Simulation summary

Calculations on LAU-type SiO2 at 385 K and 4 bar with PBE-D3(BJ) yield an energy relative to quartz of 11.5 kJ/mol per T.